Formula  Space group  Functional  Result
MnSiS4  C2/m, monoclinic  r2SCAN+rVV10 shifted to the HSE06 gap  refractive index n (λ → ∞) 3.15; clamped-ion dielectric permittivity ε(∞) 9.92; index of refraction at 589 nm 4.11; long-wavelength Δn 0.630; birefringence at 589 nm 1.370; absorption threshold for vertical transitions at α = 1 μm⁻¹ 1.48 eV
K2WOCl5  I4mm  r2SCAN+U+rVV10 shifted to the HSE06 gap  refractive index n (λ → ∞) 1.88; clamped-ion dielectric permittivity ε(∞) 3.53; index of refraction at 589 nm 1.95; long-wavelength Δn 0.037; birefringence at 589 nm 0.041; Abbe number (νd) 15
Li6Mn2O7  P-1, triclinic  r2SCAN+U shifted to the HSE06 gap  refractive index n (λ → ∞) 2.09; clamped-ion dielectric permittivity ε(∞) 4.38; index of refraction at 589 nm 2.18; long-wavelength Δn 0.104; birefringence at 589 nm 0.130; Abbe number (νd) 16
NaAg3O2  Ibam, orthorhombic  r2SCAN shifted to the HSE06 gap  refractive index n (λ → ∞) 2.37; clamped-ion dielectric permittivity ε(∞) 5.61; index of refraction at 589 nm 2.56; long-wavelength Δn 0.096; birefringence at 589 nm 0.168; absorption threshold for vertical transitions at α = 1 μm⁻¹ 2.28 eV
Tl3YNp2Se6  C2/m, monoclinic  r2SCAN+rVV10 shifted to the HSE06 gap  refractive index n (λ → ∞) 2.74; clamped-ion dielectric permittivity ε(∞) 7.50; index of refraction at 589 nm 3.17; long-wavelength Δn 0.119; birefringence at 589 nm 0.451; absorption threshold for vertical transitions at α = 1 μm⁻¹ 2.29 eV
VP2O7  P2_1/c, monoclinic  r2SCAN+U shifted to the HSE06 gap  refractive index n (λ → ∞) 1.80; clamped-ion dielectric permittivity ε(∞) 3.25; index of refraction at 589 nm 1.86; long-wavelength Δn 0.202; birefringence at 589 nm 0.247; Abbe number (νd) 17
Ba2MnO4  Pnma, orthorhombic  r2SCAN+U shifted to the HSE06 gap  refractive index n (λ → ∞) 2.00; clamped-ion dielectric permittivity ε(∞) 3.99; index of refraction at 589 nm 2.07; long-wavelength Δn 0.098; birefringence at 589 nm 0.118; absorption threshold for vertical transitions at α = 1 μm⁻¹ 2.41 eV
C7H7Br  P2_1, monoclinic  r2SCAN+rVV10 shifted to the HSE06 gap  refractive index n (λ → ∞) 1.82; clamped-ion dielectric permittivity ε(∞) 3.30; index of refraction at 589 nm 1.87; long-wavelength Δn 0.193; birefringence at 589 nm 0.225; Abbe number (νd) 22